Simulation summary

Q: What does r2SCAN give for Sr2NiSi [Amm2, #38]?
A: The average volume of strontium atoms by Bader partitioning is 22.7 Å^3, the average volume of nickel atoms by Bader partitioning is 29.1 Å^3 and the average volume of silicon atoms by Bader partitioning is 34.1 Å^3.

Task: estimate the r2SCAN result for BaSi2 [P6/mmm].
Answer: average volume of barium atoms by Bader partitioning 27.6 Å^3 and average volume of silicon atoms by Bader partitioning 24.0 Å^3

Task: estimate the r²SCAN+U result for FeBPO4(OH)2 [P3_221, #154].
Answer: average volume of iron atoms by Bader partitioning 9.9 Å^3, average volume of hydrogen atoms by Bader partitioning 2.0 Å^3, average volume of boron atoms by Bader partitioning 1.2 Å^3, average volume of phosphorus atoms by Bader partitioning 2.8 Å^3 and average volume of oxygen atoms by Bader partitioning 14.5 Å^3

Q: What does r2SCAN give for Hg2Mo2TeO9 [P2_1/c, #14]?
A: The average volume of mercury atoms by Bader partitioning is 23.2 Å^3, the average volume of molybdenum atoms by Bader partitioning is 9.3 Å^3, the average volume of tellurium atoms by Bader partitioning is 17.6 Å^3 and the average volume of oxygen atoms by Bader partitioning is 14.3 Å^3.

Task: estimate the r²SCAN+U+rVV10 result for FeSb2F12 [P-1, #2].
Answer: average volume of iron atoms by Bader partitioning 9.5 Å^3, average volume of antimony atoms by Bader partitioning 8.3 Å^3 and average volume of fluorine atoms by Bader partitioning 14.1 Å^3

Task: estimate the r2SCAN result for YPt3Ga3 [R-3, #148].
Answer: average volume of yttrium atoms by Bader partitioning 14.0 Å^3, average volume of platinum atoms by Bader partitioning 22.5 Å^3 and average volume of gallium atoms by Bader partitioning 14.0 Å^3

Task: estimate the r²SCAN+U result for Li2FeV(PO4)2(OH)2 [P-1, #2].
Answer: average volume of lithium atoms by Bader partitioning 3.1 Å^3, average volume of iron atoms by Bader partitioning 7.5 Å^3, average volume of vanadium atoms by Bader partitioning 7.8 Å^3, average volume of hydrogen atoms by Bader partitioning 1.7 Å^3, average volume of phosphorus atoms by Bader partitioning 2.7 Å^3 and average volume of oxygen atoms by Bader partitioning 14.5 Å^3

Q: What does r2SCAN give for Co7Ni3 [Amm2, #38]?
A: The average volume of cobalt atoms by Bader partitioning is 10.6 Å^3 and the average volume of nickel atoms by Bader partitioning is 10.8 Å^3.

Task: estimate the r2SCAN result for Ta4V2Si3C3 [C2/c, #15].
Answer: average volume of tantalum atoms by Bader partitioning 12.7 Å^3, average volume of vanadium atoms by Bader partitioning 8.9 Å^3, average volume of silicon atoms by Bader partitioning 17.4 Å^3 and average volume of carbon atoms by Bader partitioning 11.0 Å^3

Task: estimate the r2SCAN result for Ca2Pd4SbAs3 [P-4m2].
Answer: average volume of calcium atoms by Bader partitioning 14.3 Å^3, average volume of palladium atoms by Bader partitioning 20.7 Å^3, average volume of antimony atoms by Bader partitioning 23.6 Å^3 and average volume of arsenic atoms by Bader partitioning 21.4 Å^3

Task: estimate the r2SCAN result for Sr3Sn2N2 [I4/mmm, #139].
Answer: average volume of strontium atoms by Bader partitioning 19.0 Å^3, average volume of tin atoms by Bader partitioning 36.2 Å^3 and average volume of nitrogen atoms by Bader partitioning 18.5 Å^3

Q: What does r2SCAN give for Sc5ZrIr4 [P4/mmm, #123]?
A: The average volume of scandium atoms by Bader partitioning is 10.3 Å^3, the average volume of zirconium atoms by Bader partitioning is 29.3 Å^3 and the average volume of iridium atoms by Bader partitioning is 24.8 Å^3.